Calculated properties

## ordered Cs0.5K0.5InF3 (space group R3)
r2SCAN meta-GGA results
hole conductivity effective mass (directional harmonic mean): 1.851 mₑ